First-principles data

Task: estimate the r2SCAN+rVV10 result for the (110) surface of AcVO4 (Pnma) (remark: perhaps lowered by a distortion).
Answer: surface energy 0.9 J/m2

Q: What does r2SCAN meta-GGA give for a (20$\bar{1}$)-oriented Hf$_6$InN$_3$ surface (P2$_1$/m, monoclinic)?
A: The surface energy is 1.5 J/m2.

Q: What does r2SCAN+U give for the (110) surface of Na2Ca6Mn8Si15H3O42(BO3) (P1) (remark: may be polar)?
A: The surface energy is 0.9 J/m2.

Q: What does r2SCAN meta-GGA give for a (10$\bar{1}$2)-oriented AlSiSr surface (P$\bar{6}$m2, hexagonal)?
A: The surface energy is 0.9 J/m2.